Simulation summary

Within r²SCAN+rVV10, the niobium(110)/YAg(110) interface is found to have a work of interfacial separation of 2.84 J/m2, a shortest nearest-neighbour distance across the interface of 2.73 Å and a V_CPD of 1.19 eV.
Within r²SCAN+rVV10, the TcP3(100)/rhombohedral alumina(01-12) interface is found to have a work of interfacial separation of 0.871 J/m2, a shortest nearest-neighbour distance across the interface of 1.73 Å and an interface dipole potential of 1.46 eV.
Within r²SCAN+rVV10, the aluminum arsenide (110)/lead zirconate (001) interface is found to have a work of interfacial separation of 1.20 J/m2, a shortest nearest-neighbour distance across the interface of 1.77 Å and an interface dipole potential of 2.42 eV.
Within r²SCAN+rVV10, P-3m1 Sb2Te(0001) on Cmcm YGe(001) is found to have a work of interfacial separation of 0.977 J/m2, a shortest nearest-neighbour distance across the interface of 2.62 Å and a V_CPD of 0.905 eV.
the zinc selenide (110)/lanthanum tantalate (100) interface was studied in r²SCAN+rVV10, where its work of interfacial separation equals 0.758 J/m2, its shortest nearest-neighbour distance across the interface equals 2.02 Å and its interface dipole potential equals 1.79 eV.
Fm-3m LaTe(100) on R-3c MgCO3(10-14) was studied in r²SCAN+rVV10 (remark: this method failed a lab check: work of separation), where its work of interfacial separation equals 0.54 J/m2.
the ZrMo2(111)/trigonal lanthanum oxide (0001) interface was studied in r²SCAN+rVV10 (remark: this method failed a lab check: work of separation), where its work of interfacial separation equals 1.84 J/m2.
the PrCd(100)/SrMg2As2(10-11) interface, fit 3 was studied in r²SCAN+rVV10 (remark: this method failed a lab check: work of separation), where its work of interfacial separation equals 1.05 J/m2.
the monoclinic gallium oxide (100)/cubic copper(I) iodide (100) interface was studied in r²SCAN+rVV10, where its work of interfacial separation equals 0.371 J/m2, its shortest nearest-neighbour distance across the interface equals 2.07 Å and its interface dipole potential equals -0.906 eV.
the KErS2(0001)/molybdenum diselenide (0001) interface, fit 2 was studied in r²SCAN+rVV10, where its work of interfacial separation equals 0.306 J/m2, its shortest nearest-neighbour distance across the interface equals 3.27 Å and its interface dipole potential equals -2.84 eV.
the molybdenum(100)/boron(01-12) interface was studied in r²SCAN+rVV10 (remark: this method failed a lab check: work of separation), where its work of interfacial separation equals 4.87 J/m2.
Within r²SCAN+rVV10, the Ti2AlC(0001)/lanthanum niobate (110) interface (remark: this method failed a lab check: work of separation) is found to have a work of interfacial separation of 1.82 J/m2.